Compound  Space group  Theory  Result
Cd<sub>2</sub>Hg<sub>2</sub>S<sub>3</sub>Se  Pmm2  DFT (LDA)  unit-cell volume 202.9 Å³; number of atoms in the cell 8
CaRu2B2C  I4/mmm  DFT (r2SCAN)  unit-cell volume 151.1 Å³; number of formula units Z 2
MnPt<sub>2</sub>Sn<sub>4</sub>  R-3m  DFT (PBEsol)  unit-cell volume (hexagonal axes, Z = 3) 438.9 Å³
GeTiSe<sub>4</sub>  Cmmm  LAK  unit-cell volume (Z = 2) 290.1 Å³
rock-salt scandium nitride  -  DFT (PBE)  unit-cell volume 92.23 Å³; number of formula units Z 4
tetradymite (Bi<sub>2</sub>Te<sub>2</sub>S)  R-3m  SevenNet-l3i5+D3(BJ) (machine-learned potential)  unit-cell volume (hexagonal axes) 455.4 Å³; number of formula units Z 3
hcp nickel  P6<sub>3</sub>/mmc  CHGNet 0.3.0 (machine-learned potential)  unit-cell volume (2 atoms) 21.47 Å³
MoSeTe  C2/m  rev-vdW-DF2  unit-cell volume 557.4 Å³; number of formula units Z 8